Calculated properties

We ran r²SCAN on AlC₂GeTa₄ (P6̄m2, #187) and found that its real part of the dielectric function at 633 nm is -2.1 and its imaginary part of the dielectric constant at a wavelength of 633 nm is 17. We ran r²SCAN on Hf6MoZn5 (Cmmm) and found that its real part of the dielectric function at 633 nm is 8.2 and its imaginary part of the dielectric constant at a wavelength of 633 nm is 25. When Mg₄RhZn intermetallic (I4/mcm, #140) is calculated with r²SCAN, the real part of the dielectric function at 633 nm is -10 and the imaginary part of the dielectric constant at a wavelength of 633 nm is 14. When Ti3NiIr2Al3 (P-62m) is calculated with r²SCAN, the real part of the dielectric function at 633 nm is 1.7 and the imaginary part of the dielectric constant at a wavelength of 633 nm is 27. We ran r²SCAN on BaZnAl2 (R3m) and found that its real part of the dielectric function at 633 nm is -1.6 and its imaginary part of the dielectric constant at a wavelength of 633 nm is 25. We ran r2SCAN+rVV10 on Cs₂Sb₂Sn₂Te (C2/m, #12) and found that its real part of the dielectric function at 633 nm is 5.5 and its imaginary part of the dielectric constant at a wavelength of 633 nm is 4.9. When the yttrium nickel rhodium silicide Y₂Ni₄RhSi₃ (P4̄m2, #115) is calculated with r²SCAN, the real part of the dielectric function at 633 nm is -3.9 and the imaginary part of the dielectric constant at a wavelength of 633 nm is 18. When Ti6Al2N (I4/mmm) is calculated with r²SCAN, the real part of the dielectric function at 633 nm is 5.3 and the imaginary part of the dielectric constant at a wavelength of 633 nm is 16. When CuAgIn2 (Imm2) is calculated with r²SCAN, the real part of the dielectric function at 633 nm is -17 and the imaginary part of the dielectric constant at a wavelength of 633 nm is 24. When Sc3Ni8In (R3m) is calculated with r²SCAN, the real part of the dielectric function at 633 nm is -8.0 and the imaginary part of the dielectric constant at a wavelength of 633 nm is 18. When LaPdAl intermetallic (Pnma, #62) is calculated with r²SCAN, the real part of the dielectric function at 633 nm is -1.9 and the imaginary part of the dielectric constant at a wavelength of 633 nm is 19. We ran r²SCAN on the calcium magnesium silicide Ca₃Mg₄Si₄ (Immm, #71) and found that its real part of the dielectric function at 633 nm is 26 and its imaginary part of the dielectric constant at a wavelength of 633 nm is 17. We ran r²SCAN on D019 MoRh₃ (P6₃/mmc, #194) and found that its real part of the dielectric function at 633 nm is 5.5 and its imaginary part of the dielectric constant at a wavelength of 633 nm is 58. We ran r²SCAN on B20 SiTc and found that its real part of the dielectric function at 633 nm is 8.8 and its imaginary part of the dielectric constant at a wavelength of 633 nm is 20. When Sc₂Sn₅ intermetallic (Pmmn, #59) is calculated with r²SCAN, the real part of the dielectric function at 633 nm is -9.7 and the imaginary part of the dielectric constant at a wavelength of 633 nm is 27. We ran r²SCAN on the rhodium palladium silicide RhPdSi (F4̄3m, #216) and found that its real part of the dielectric function at 633 nm is -4.5 and its imaginary part of the dielectric constant at a wavelength of 633 nm is 20. We ran r²SCAN on Sr₂Pd₂Pb intermetallic (C2/c, #15) and found that its real part of the dielectric function at 633 nm is -3.3 and its imaginary part of the dielectric constant at a wavelength of 633 nm is 14. When Sb₄SeTe₂ (R3̄m, #166) is calculated with r2SCAN+rVV10, the real part of the dielectric function at 633 nm is 13 and the imaginary part of the dielectric constant at a wavelength of 633 nm is 44. When Nb₂Ni₂In intermetallic (P4₂/mnm, #136) is calculated with r²SCAN, the real part of the dielectric function at 633 nm is 1.9 and the imaginary part of the dielectric constant at a wavelength of 633 nm is 30. When Y₃Sn₄ intermetallic (Cmcm, #63) is calculated with r²SCAN, the real part of the dielectric function at 633 nm is 2.1 and the imaginary part of the dielectric constant at a wavelength of 633 nm is 19. We ran r²SCAN on La₂RhCuAu intermetallic (P2₁/m, #11) and found that its real part of the dielectric function at 633 nm is 1.1 and its imaginary part of the dielectric constant at a wavelength of 633 nm is 20. We ran r²SCAN on the yttrium iridium copper phosphide Y₂Ir₃CuP₄ (P4̄m2, #115) and found that its real part of the dielectric function at 633 nm is 0.77 and its imaginary part of the dielectric constant at a wavelength of 633 nm is 10. We ran r²SCAN on Co2CrGe (Fm-3m) and found that its real part of the dielectric function at 633 nm is 19 and its imaginary part of the dielectric constant at a wavelength of 633 nm is 17. We ran r²SCAN on LuNiGe2 (Cmcm) and found that its real part of the dielectric function at 633 nm is 4.5 and its imaginary part of the dielectric constant at a wavelength of 633 nm is 16.